DFT results

Within r²SCAN, SnAs3 [Pmm2, #25] is found to have a reflectance at a wavelength of 450 nm of 64 %, a reflectance at a wavelength of 550 nm of 62 %, a reflectance at a wavelength of 633 nm of 67 % and a reflectance at a wavelength of 650 nm of 67 %.